Computed values

Task: estimate the SevenNet-0 (machine-learned potential) result for monoclinic Zn3Al [C2/m, #12].
Answer: unit cell volume 123.9 Å³ and number of atoms in the cell 8

Q: What does GGA-PBE give for MgGe2TeO6 [Fm-3m]?
A: The unit cell volume (40 atoms) is 485.7 Å³.

Q: What does r²SCAN give for orthorhombic Zr6MnAu [Cmmm, #65]?
A: The unit cell volume is 328.2 Å³, the number of formula units Z is 2 and the volume per atom is 20.51 Å³.

Task: estimate the MACE-MPA-0 (machine-learned potential) result for hexagonal Ti2Te [P63/mmc, #194].
Answer: unit cell volume 122.7 Å³, number of formula units Z 2 and volume per atom 20.46 Å³

Task: estimate the r²SCAN result for avicennite (Tl2O3).
Answer: unit cell volume (80 atoms) 1192 Å³

Task: estimate the r2SCAN+rVV10 result for orthorhombic Mg2ZnSe2S [Cmc21, #36].
Answer: unit cell volume (24 atoms) 566.9 Å³

Task: estimate the HSE result for tetragonal Lu3PdNi2 [P4/mmm, #123].
Answer: unit cell volume 113.0 Å³ and number of formula units Z 1

Q: What does r²SCAN give for monoclinic SrCa2Ga2As4 [C2/m, #12]?
A: The unit cell volume is 478.9 Å³ and the number of formula units Z is 2.